NiAuBi3 (space group P21/m)
functional: r²SCAN+rVV10
modulus of rigidity (G): 18.2 GPa
Young's modulus: 49.5 GPa
Poisson's ratio: 0.36
volumetric mass density: 12 g/cm3
hydrostatic bulk modulus: 58.0 GPa
A_U: 0.46

Sc6Ti2O13 (space group Amm2)
functional: DD-r²SCANH
excess of the smallest direct bandgap over the fundamental bandgap at the DD-r2SCANH level: 0.02 eV

Cu2ZnSiSe2S2 (space group #5)
functional: r²SCAN, of the electrons alone, at long wavelengths
n_max − n_min: 0.093
index of refraction (n): 2.734

Cs2RbPdF6 (space group I4/mmm)
functional: r2SCAN
cell volume per atom: 20.3 A^3/atom